First-principles data

DFT (r2SCAN) predicts that MnIrP (F-43m) has a conventional cell volume (Z = 4) of 170.2 Å³.